Simulation summary

compound	space group	method	magnetization M [μB/atom]
PaMnH5	Immm	r2SCAN	0.01